First-principles data

formula; symmetry; case; functional; density of states within about 0.4 eV of the Fermi level [states/eV per atom]
MgPt2In; P4/mmm; Pb dopant on an In site, 1/8 substitution; SG4; 0.301